Formula, Symmetry, Method, Remark, Result
LaPt2SbAs, P4/nmm, PBEsol, -, unit cell volume (Z = 2) 208.8 Å³
Ba2WS5, Pnma, r2SCAN, -, conventional cell volume (32 atoms) 876.5 Å³
Fr2NaGaCl5F, I4mm, r2SCAN, -, unit cell volume 538.3 Å³; number of formula units Z 2; volume per atom 26.92 Å³
Cu2Te, Imm2, SevenNet-l3i5 (machine-learned potential), -, volume of the conventional unit cell 129.7 Å³; number of formula units Z 2
Sr3As2, P-3m1, PBEsol, -, volume of the conventional unit cell 158.6 Å³; number of formula units Z 1
Sc2InAl2N5, R-3m, LAK, -, unit-cell volume (hexagonal axes) 318.0 Å³; number of formula units Z 3
ZnSiSe3, I-42d, r2SCAN+rVV10, -, unit cell volume 952.4 Å³; number of formula units Z 8
Ti3W5, I-4m2, r2SCAN+SOC, -, unit cell volume 254.6 Å³; number of formula units Z 2
InGa4As5, I-4, PET-MAD-S 1.6+D3(BJ) (machine-learned potential), -, unit cell volume 469.5 Å³; number of formula units Z 2
GaN, -, PBE+D3, -, unit cell volume (4 atoms) 47.90 Å³; volume per atom 11.98 Å³
La4Pt3, R-3c, r2SCAN, -, cell volume V (hexagonal axes) 1171 Å³; number of formula units Z 6
Li3RhCd3Ge, Pmm2, r2SCAN, -, volume of the unit cell (8 atoms) 132.2 Å³
NbWSe3Te, P3m1, rev-vdW-DF2, -, cell volume 134.0 Å³; number of atoms in the cell 6
CaCoNiGe2, I-4m2, PBEsol, -, unit cell volume 158.9 Å³; number of formula units Z 2
ScTaRu2Si2, Pmn21, r2SCAN, -, unit cell volume 182.5 Å³; number of atoms in the cell 12
Ag, Fm-3m, r2SCAN, -, cell volume 69.27 Å³; number of atoms in the cell 4; volume per atom 17.32 Å³
YPtMn, Pmma, PBEsol, not the ground state, unit cell volume 113.1 Å³; number of atoms in the cell 6; volume per atom 18.85 Å³
Nb4N5, I4/m, PBE, -, unit cell volume 206.1 Å³; number of formula units Z 2; volume per atom 11.45 Å³
SrO2, Immm, HSE06, -, volume of the unit cell 91.35 Å³; number of atoms in the cell 6
K2Na3P3O10, C2/c, r2SCAN, -, unit cell volume 1014 Å³; number of atoms in the cell 72
Ir2Co8NiPt, C2, PET-OMat-S (machine-learned potential), -, cell volume 289.5 Å³; number of atoms in the cell 24; volume per atom 12.06 Å³
L12 YPt3, -, PBEsol, -, volume of the unit cell 67.04 Å³; number of formula units Z 1
RbLi2BiBr5Cl, P1, r2SCAN, -, cell volume (Z = 1) 343.0 Å³; volume per atom 34.30 Å³
Ga3Al3N5Sb, Cm, PBEsol, -, cell volume V 319.0 Å³; number of formula units Z 2
Ir2TiGa, Fm-3m, PBEsol, -, volume of the unit cell 227.5 Å³; number of formula units Z 4; volume per atom 14.22 Å³
CrCoPt2, P4/mmm, r2SCAN, -, cell volume V (Z = 1) 55.76 Å³; volume per atom 13.94 Å³
K2AgF5, P4/mmm, r2SCAN, -, cell volume 146.1 Å³; number of formula units Z 1
FeNiGa, P-3m1, r2SCAN, -, cell volume (Z = 2) 71.34 Å³
CoNi2, I41/amd, r2SCAN, -, volume of the unit cell (Z = 8) 254.6 Å³
TlBiO2, P21/m, r2SCAN+rVV10, -, cell volume V (Z = 2) 164.9 Å³
Fe4CoAl2, R-3m, MACE-MPA-0 (machine-learned potential), -, "unit cell volume (hexagonal axes, 21 atoms) 250.4 Å³"
LuYIr6B3C, P-6m2, PBE, -, unit cell volume (Z = 1) 160.6 Å³